DFT results

Compound; Symmetry; Method; Result
Zn3Rb2N2Te; P6/mmm, #191; LDA; "cell volume V (8 atoms) 205.3 Å³; volume per atom 25.67 Å³"
Mg6S5Se; C222, #21; PBEsol; "cell volume V 555.1 Å³; number of formula units Z 2"
Nb2CdBa3O9; P-3m1, #164; r²SCAN; cell volume V (15 atoms) 218.6 Å³
Ba3Se2Po; P-3m1, #164; r²SCAN; "cell volume V 238.7 Å³; number of formula units Z 1"